Calculated properties

Calculations on uzonite (As4S5) with G0W0@r2SCAN, before the exciton yield a one-shot GW bandgap before subtracting the exciton binding energy of 2.73 eV.